[r²SCAN+rVV10] H₂S (Pbcm, orthorhombic): heat capacity C_v at 50 K = 15.0 J/(mol K), heat capacity C_v at 100 K = 26.4 J/(mol K), heat capacity C_v at 200 K = 39.0 J/(mol K), heat capacity C_v at 298 K = 45.0 J/(mol K), heat capacity C_v at 600 K = 54.0 J/(mol K), heat capacity C_v at 1000 K = 61.8 J/(mol K)
[PBEsol+DMFT] Ti₂Cr₃Mo (R-3m, rhombohedral): coefficient of the T-linear term in the electronic heat capacity = 9.876 mJ/(mol K²)
[DFT (r2SCAN)] Mg₄ZrPt₁₅ (P4/mmm, tetragonal): energy above the convex hull = 5 meV atom⁻¹, cohesive energy = 5.62 eV per atom, Fermi-level density of states = 0.82 per eV per atom, unrenormalised electronic heat capacity coefficient = 38.6 mJ/(mol K²), density = 16.82 g/cm^3, E_form (SOC) = -0.701 eV per atom
[r²SCAN, harmonic, at constant volume] MnFe₂B₄ (Immm, orthorhombic): r²SCAN-calculated harmonic lattice heat capacity C_v at 298 K = 119.0 J/(mol K)
[r²SCAN+rVV10] C₄H₇ON (P-1, triclinic): heat capacity C_v at 50 K = 25 J/(mol K), heat capacity C_v at 100 K = 48 J/(mol K), heat capacity C_v at 200 K = 74 J/(mol K), heat capacity C_v at 298 K = 103 J/(mol K), heat capacity C_v at 600 K = 183 J/(mol K), heat capacity C_v at 1000 K = 240 J/(mol K)
[DFT (r2SCAN)] Mg₁₅Co (P-6m2, hexagonal): energy above the convex hull = 64 meV atom⁻¹, cohesive energy = 1.83 eV per atom, Fermi-level density of states = 0.35 per eV per atom, unrenormalised electronic heat capacity coefficient = 13.1 mJ/(mol K²), density = 2.04 g/cm^3
[DFT (r2SCAN)] Y₂PdPt (P2₁/m, monoclinic): energy above the convex hull = 0.0 meV atom⁻¹, cohesive energy = 5.65 eV per atom, Fermi-level density of states = 0.65 per eV per atom, unrenormalised electronic heat capacity coefficient = 6.12 mJ/(mol K²), density = 8.97 g/cm^3, E_form (SOC) = -1.128 eV per atom
[PBEsol+DMFT] Zr₄NiGa (P4/mcc, tetragonal), P = 6 GPa: coefficient of the T-linear term in the electronic heat capacity = 16.032 mJ/(mol K²)
[r²SCAN+rVV10] Rb2NaP (P63/mmc): heat capacity C_v at 50 K = 50.0 J/(mol K), heat capacity C_v at 100 K = 80.0 J/(mol K), heat capacity C_v at 200 K = 94.0 J/(mol K), heat capacity C_v at 298 K = 97.2 J/(mol K), heat capacity C_v at 600 K = 99.2 J/(mol K), heat capacity C_v at 1000 K = 99.6 J/(mol K)
[PBEsol+DMFT] TiMoSe₄ (Cmm2, orthorhombic), fixed WMoSe₄ cell: coefficient of the T-linear term in the electronic heat capacity = 9.834 mJ/(mol K²)
[DFT (r2SCAN)] Ta₃Nb₄Sn (P4/mmm, tetragonal): energy above the convex hull = 93 meV atom⁻¹, cohesive energy = 6.65 eV per atom, Fermi-level density of states = 0.93 per eV per atom, unrenormalised electronic heat capacity coefficient = 17.60 mJ/(mol K²), density = 11.62 g/cm^3, E_form (SOC) = -0.046 eV per atom
[DFT (r2SCAN)] GdMnGe (Pnma, orthorhombic): cohesive energy = 4.39 eV per atom, Fermi-level density of states = 0.44 per eV per atom, unrenormalised electronic heat capacity coefficient = 3.12 mJ/(mol K²), density = 7.71 g/cm^3
[PBEsol+DMFT] Ni₂Cu (P-3m1, trigonal), (0001) plane strained biaxially by -0.75%: coefficient of the T-linear term in the electronic heat capacity = 38.64 mJ/(mol K²)
[PBEsol+DMFT] CaRh2In (R-3m): coefficient of the T-linear term in the electronic heat capacity = 9.072 mJ/(mol K²)
[DFT (r2SCAN)] Ni2TiIn (Fm-3m): heat capacity C_v at 50 K = 28.8 J/(mol K), heat capacity C_v at 100 K = 64.4 J/(mol K), heat capacity C_v at 200 K = 88.4 J/(mol K), heat capacity C_v at 298 K = 94.4 J/(mol K), heat capacity C_v at 600 K = 98.4 J/(mol K), heat capacity C_v at 1000 K = 99.2 J/(mol K)
[DFT (r2SCAN)] Ba₄MgIr₃O₁₂ (R-3m, rhombohedral): energy above the convex hull = 0.0 meV atom⁻¹, cohesive energy = 5.34 eV per atom, Fermi-level density of states = 0.51 per eV per atom, unrenormalised electronic heat capacity coefficient = 24.2 mJ/(mol K²), density = 8.04 g/cm^3, E_form (SOC) = -2.084 eV per atom
[DFT (r2SCAN)] Ti₃AlC (Pm-3m, cubic): energy above the convex hull = 0.0 meV atom⁻¹, cohesive energy = 5.72 eV per atom, Fermi-level density of states = 0.53 per eV per atom, unrenormalised electronic heat capacity coefficient = 6.20 mJ/(mol K²), density = 4.19 g/cm^3
[r²SCAN+U] Sr₂CuFeO₆ (Fm-3m, cubic): energy above the convex hull = 75 meV atom⁻¹, Fermi-level density of states = 0.36 per eV per atom, unrenormalised electronic heat capacity coefficient = 8.4 mJ/(mol K²), density = 5.75 g/cm^3
[r²SCAN+rVV10] a-Si₉₃N₇ (at.%, density 2.264 g/cm³) (remark: a learned potential made the glass): vibrational entropy at room temperature = 2.38 k_B per atom, zero point energy E_ZP = 62.5 meV atom⁻¹
[DFT (r2SCAN)] Pd₄AlSi (Pnma, orthorhombic): energy above the convex hull = 35 meV atom⁻¹, cohesive energy = 4.83 eV per atom, Fermi-level density of states = 0.29 per eV per atom, unrenormalised electronic heat capacity coefficient = 4.08 mJ/(mol K²), density = 9.13 g/cm^3
[DFT (r2SCAN)] LaMgCu₂ (R-3m, rhombohedral): energy above the convex hull = 29 meV atom⁻¹, cohesive energy = 3.51 eV per atom, Fermi-level density of states = 0.70 per eV per atom, unrenormalised electronic heat capacity coefficient = 6.60 mJ/(mol K²), density = 5.76 g/cm^3
[DFT (r2SCAN)] Y₃PtAu₂In₃ (P-62m, hexagonal): energy above the convex hull = 0.0 meV atom⁻¹, cohesive energy = 4.53 eV per atom, Fermi-level density of states = 0.42 per eV per atom, unrenormalised electronic heat capacity coefficient = 8.91 mJ/(mol K²), density = 9.88 g/cm^3, E_form (SOC) = -0.979 eV per atom
[PBEsol+DMFT] Lu₃NiAl₃Ge₂ (P-62m, hexagonal), fixed Y₃NiAl₃Ge₂ cell: coefficient of the T-linear term in the electronic heat capacity = 9.342 mJ/(mol K²)
[PBEsol+DMFT] Sc₂NiZn (P4/mmm, tetragonal): coefficient of the T-linear term in the electronic heat capacity = 6.228 mJ/(mol K²)